First-principles data

LaAsSe [P21/m] | r2SCAN+rVV10 | interband ε2 (0.5 eV): 9.8 | interband ε2 (0.75 eV): 8.1 | interband ε2 (1 eV): 7.0 | interband ε2 (1.25 eV): 7.4 | interband ε2 (1.5 eV): 7.7 | interband ε2 (2 eV): 7.7
AgGa3Al4 [Imm2] | DFT (r2SCAN) | interband ε2 (3 eV): 7.5 | interband ε2 (5 eV): 1.8
YCo [R-3m] | r2SCAN+rVV10 | interband ε2 (3 eV): 10 | interband ε2 (5 eV): 4.7
Ca₂Pd₄ZnSb₃ [P4̄m2] | DFT (r2SCAN) | interband ε2 (3 eV): 6.2 | interband ε2 (5 eV): 6.1
V2Au3 [P4/nmm] | DFT (r2SCAN) | interband ε2 (0.5 eV): 35 | interband ε2 (0.75 eV): 28 | interband ε2 (1 eV): 29 | interband ε2 (1.25 eV): 29 | interband ε2 (1.5 eV): 22 | interband ε2 (2 eV): 19
La₃Y₂Rh₂ [C2/m] | DFT (r2SCAN) | interband ε2 (3 eV): 13 | interband ε2 (5 eV): 6.2
NiCuSn [P4₂/mmc] | DFT (r2SCAN) | interband ε2 (3 eV): 11 | interband ε2 (5 eV): 8.0
NbWMo [I4mm] | DFT (r2SCAN) | interband ε2 (3 eV): 22 | interband ε2 (5 eV): 24
ScMgNi2 [P4/mmm] | DFT (r2SCAN) | interband ε2 (0.5 eV): 46 | interband ε2 (0.75 eV): 23 | interband ε2 (1 eV): 22 | interband ε2 (1.25 eV): 16 | interband ε2 (1.5 eV): 13 | interband ε2 (2 eV): 8.9
ScMgZrCu [P4mm] | DFT (r2SCAN) | interband ε2 (3 eV): 9.5 | interband ε2 (5 eV): 5.4
MgAg₆Zn₆ [Immm] | DFT (r2SCAN) | interband ε2 (0.5 eV): 86 | interband ε2 (0.75 eV): 55 | interband ε2 (1 eV): 38 | interband ε2 (1.25 eV): 41 | interband ε2 (1.5 eV): 39 | interband ε2 (2 eV): 22
La₆NiGa₂ [P6̄2m] | DFT (r2SCAN) | interband ε2 (0.5 eV): 106 | interband ε2 (0.75 eV): 91 | interband ε2 (1 eV): 60 | interband ε2 (1.25 eV): 37 | interband ε2 (1.5 eV): 31 | interband ε2 (2 eV): 22
CoNi7 [Fm-3m] | DFT (r2SCAN) | interband ε2 (3 eV): 13 | interband ε2 (5 eV): 3.7
GdMn₂Ge₂ [I4/mmm] | DFT (r2SCAN) | interband ε2 (3 eV): 14 | interband ε2 (5 eV): 8.9
MgCu₈Sn₃ [P3m1] | DFT (r2SCAN) | interband ε2 (3 eV): 12 | interband ε2 (5 eV): 6.7
AgNi₂Te₃ [P3̄m1] | DFT (r2SCAN) | interband ε2 (0.5 eV): 26 | interband ε2 (0.75 eV): 30 | interband ε2 (1 eV): 32 | interband ε2 (1.25 eV): 30 | interband ε2 (1.5 eV): 31 | interband ε2 (2 eV): 22
Ba₃Pd₄Bi₂Sb₂ [P3̄m1] | r2SCAN+rVV10 | interband ε2 (3 eV): 5.2 | interband ε2 (5 eV): 7.0
SrAg3In [Imma] | DFT (r2SCAN) | interband ε2 (3 eV): 4.4 | interband ε2 (5 eV): 3.6
LaNiCuGaSn [P4/nmm] | DFT (r2SCAN) | interband ε2 (0.5 eV): 89 | interband ε2 (0.75 eV): 50 | interband ε2 (1 eV): 30 | interband ε2 (1.25 eV): 21 | interband ε2 (1.5 eV): 20 | interband ε2 (2 eV): 13
Rh₂HfGe [Cmcm] | DFT (r2SCAN) | interband ε2 (3 eV): 13 | interband ε2 (5 eV): 13
Mg₃Cu₄Ga₂ [C2/m] | DFT (r2SCAN) | interband ε2 (3 eV): 11 | interband ε2 (5 eV): 4.6
Sr₂Pt₄InGe₃ [P4̄m2] | DFT (r2SCAN) | interband ε2 (3 eV): 6.7 | interband ε2 (5 eV): 5.8
SrIn₆Ga₂ [P4/mmm] | DFT (r2SCAN) | interband ε2 (3 eV): 11 | interband ε2 (5 eV): 2.0
CaRh₂Si [P6₃/mmc] | DFT (r2SCAN) | interband ε2 (0.5 eV): 77 | interband ε2 (0.75 eV): 39 | interband ε2 (1 eV): 31 | interband ε2 (1.25 eV): 34 | interband ε2 (1.5 eV): 27 | interband ε2 (2 eV): 18
Ta₂Cr₃Si [P6₃/mmc] | DFT (r2SCAN) | interband ε2 (3 eV): 21 | interband ε2 (5 eV): 11
HoAu₂ [I4/mmm] | DFT (r2SCAN) | interband ε2 (3 eV): 12 | interband ε2 (5 eV): 8.4
MgRuRhSn [F4̄3m] | DFT (r2SCAN) | interband ε2 (3 eV): 10 | interband ε2 (5 eV): 7.1
Ba2CuPtO6 [P-3m1] | r2SCAN+U | interband ε2 (0.5 eV): 1.0 | interband ε2 (0.75 eV): 1.4 | interband ε2 (1 eV): 1.7 | interband ε2 (1.25 eV): 2.3 | interband ε2 (1.5 eV): 3.4 | interband ε2 (2 eV): 2.1
DyNiAl [P6̄2m] | DFT (r2SCAN) | interband ε2 (0.5 eV): 54 | interband ε2 (0.75 eV): 45 | interband ε2 (1 eV): 37 | interband ε2 (1.25 eV): 24 | interband ε2 (1.5 eV): 15 | interband ε2 (2 eV): 21
La7Co2Zn2 [Cmmm] | DFT (r2SCAN) | interband ε2 (0.5 eV): 69 | interband ε2 (0.75 eV): 44 | interband ε2 (1 eV): 37 | interband ε2 (1.25 eV): 28 | interband ε2 (1.5 eV): 22 | interband ε2 (2 eV): 22
Mg3Ni2Sn [Fd-3m] | DFT (r2SCAN) | interband ε2 (3 eV): 12 | interband ε2 (5 eV): 4.9
Sr₂AgAu [Pmc2₁] | DFT (r2SCAN) | interband ε2 (3 eV): 5.1 | interband ε2 (5 eV): 3.6